Simulation summary

vdW-DF3-opt1 run on LiC₂O₂ in C2/m finished: unit-cell volume = 215.7 Å³, number of formula units Z = 4
DFT (r2SCAN) run on Rh17S15 in Pm-3m finished: unit cell volume (Z = 2) = 983.7 Å³, volume per atom = 15.37 Å³
PET-MAD-S 1.6 (machine-learned potential) run on Y-Ag-Al compound Y₄AgAl₃ in P4/mmm finished: conventional cell volume (8 atoms) = 188.8 Å³
PET-OMat-S (machine-learned potential) run on Y₃PdNiCuAl₃ in P6̄ finished: volume of the unit cell (Z = 1) = 172.9 Å³
MS0 run on yttrium lutetium aluminum oxide (Y₂LuAlO) in P4/mmm finished: unit cell volume (5 atoms) = 102.9 Å³
hybrid DFT (HSE06) run on Li₂GeTeO₆ in R3 finished: cell volume V (hexagonal axes, 30 atoms) = 279.3 Å³
PET-MAD-S 1.6 (machine-learned potential) run on B2AsP in Pmc21 finished: conventional cell volume = 101.2 Å³, number of formula units Z = 2
OFR2 run on Hf2NbN in Cmmm finished: cell volume (8 atoms) = 128.9 Å³, volume per atom = 16.11 Å³
DFT (r2SCAN) run on BaSc2Sn2 in I4/mmm finished: cell volume (10 atoms) = 312.7 Å³
HSEsol+SOC run on cobalt titanium telluride (CoTi₂Te₄) in C2/m finished: volume of the conventional unit cell (14 atoms) = 297.4 Å³
rigid-ion Morse (force field) run on Zr3SnO8 in P-43m finished: cell volume = 133.2 Å³, number of formula units Z = 1
DFT (r2SCAN) run on cesium carbide (CsC₁₀) in Im3̄ finished: volume of the unit cell (Z = 12) = 1668 Å³
DFT (PBEsol) run on thallium iridium sulfide (TlIrS₂) in R3̄m finished: unit cell volume (hexagonal axes, Z = 3) = 238.1 Å³
OFR2 run on Y-Pd compound YPd in Cmcm finished: cell volume V (Z = 4) = 174.1 Å³
PET-OMAD-S (machine-learned potential) run on ordered GaAs₀.₇₅P₀.₂₅ in P4̄3m finished: cell volume V (8 atoms) = 176.2 Å³, volume per atom = 22.02 Å³
DFT (r2SCAN) run on La-Pd-Cu compound La₄Pd₃Cu in Pmm2 finished: volume of the unit cell (Z = 1) = 204.5 Å³, volume per atom = 25.56 Å³
hybrid DFT (HSE06) run on zircon thorium orthogermanate finished: cell volume (Z = 4) = 343.2 Å³
EAM (force field) run on Co-Al compound Co₃Al in Pm3̄m finished: unit-cell volume = 49.63 Å³, number of atoms in the cell = 4
DFT (r2SCAN) run on titanium indium tin germanide (Ti₄In₂Sn₅Ge) in Cm finished: unit cell volume = 489.2 Å³, number of atoms in the cell = 24
DFT (r2SCAN) run on Ag₂GeTe₂S in Cmc2₁ finished: cell volume V = 670.9 Å³, number of formula units Z = 4
DFT (PBEsol) run on In₂Al₅As₄Bi₃ in R3m finished: cell volume (hexagonal axes) = 1177 Å³, number of atoms in the cell = 42, volume per atom = 28.02 Å³
MACE-MPA-0 (machine-learned potential) run on monoclinic aluminium niobate finished: unit cell volume = 295.4 Å³, number of formula units Z = 4
DFT (PBEsol) run on iron aluminum germanide (Fe₆AlGe) in P4/mmm finished: unit cell volume (Z = 1) = 92.90 Å³
DFT (r2SCAN) run on Co-Pt-Pd compound Co₂PtPd₈ in C2/m finished: unit cell volume (22 atoms) = 318.8 Å³, volume per atom = 14.49 Å³